DFT results

[HSE06] Ag₆TeS₆ (R3̄m, #166): frequency of the lowest Γ-point optical mode (negative values denote imaginary frequencies) = 26.48 cm^-1
[PBEsol] Al₄As₂PSb (I4̄, #82): frequency of the lowest Γ-point optical mode (negative values denote imaginary frequencies) = 87.85 cm^-1
[PET-OMat-S (machine-learned potential)] Ti3Ta2NbFe3Ru3 (Cmm2): frequency of the lowest Γ-point optical mode (negative values denote imaginary frequencies) = 107.5 cm^-1
[PET-OMAD-S (machine-learned potential)] Sc₄BBrCl₄ (C2/m, #12): frequency of the lowest Γ-point optical mode (negative values denote imaginary frequencies) = 64.08 cm^-1
[PBEsol] Sr₂ZnNAs (P2₁/m, #11): frequency of the lowest Γ-point optical mode (negative values denote imaginary frequencies) = 64.51 cm^-1
[PBEsol] MgAu₂S₄ (I4₁/a, #88): frequency of the lowest Γ-point optical mode (negative values denote imaginary frequencies) = 62.34 cm^-1
[rigid-ion Morse (force field)] CaZrO₃ (R3c, #161): frequency of the lowest Γ-point optical mode (negative values denote imaginary frequencies) = 158.1 cm^-1
[PBEsol] BaRhAsO6 (P312), on the lattice of BaRhSbO6: frequency of the lowest Γ-point optical mode (negative values denote imaginary frequencies) = 75.45 cm^-1